## carobbiite (potassium fluoride)
DFT-PBEsol results
unit cell volume (Z = 4): 148.0 Å³

## Cr-Fe-Al compound Cr2FeAl in Pmmm, no. 47
BLYP results
remark: doubtful: the run may have ended in a false, metastable or unconverged electronic or spin state
unit cell volume (4 atoms): 48.43 Å³

## Ba3Mg2HgB3O9F3 in R3, no. 146
PBE+D3 results
remark: doubtful: the cell isn't fully relaxed
unit cell volume (hexagonal axes, 63 atoms): 926.2 Å³

## Ir-Pt compound IrPt in Pm-3m, no. 221
DFT-PBE results
unit cell volume: 30.77 Å³
number of atoms in the cell: 2